According to DFT-r2SCAN, KCoFeO₄ (I4̄) has an E_form of -1.50 eV atom⁻¹.